crystal; method; unit-cell volume [Å³]; number of atoms in the cell
orthorhombic gadolinium nickelate; PBE+U; 225.4; 20